First-principles data

Formula; Symmetry; Functional; Constant-pressure heat capacity C_p at 300 K computed with the r2SCAN functional [J/(mol K)]
sodium strontium lead oxide Na2Sr2PbO5; P-1, #2; r2SCAN, quasi-harmonic to first order, at constant pressure, with the electrons' part, if any; 222
zinc metavanadate (ZnV2O6); P-1, #2; r2SCAN, quasi-harmonic to first order, at constant pressure, with the electrons' part, if any; 166.5
B1 lanthanum antimonide (LaSb); -; r2SCAN+rVV10, quasi-harmonic to first order, at constant pressure; 49.4
Eu-Er-Ga compound Eu3ErGa2; Pmc21, #26; r2SCAN, quasi-harmonic to first order, at constant pressure, with the electrons' part, if any; 153.6
Er-Mg-Ga compound ErMgGa; P-62m, #189; r2SCAN, quasi-harmonic to first order, at constant pressure, with the electrons' part, if any; 72.6
RbBa2LuSi2O8; C2/c; r2SCAN, quasi-harmonic to first order, at constant pressure, with the electrons' part, if any; 270
marcasite ruthenium diphosphide (RuP2); -; r2SCAN, quasi-harmonic to first order, at constant pressure; 62.4
Nb2BN; Cmcm, #63; r2SCAN, quasi-harmonic to first order, at constant pressure; 76.8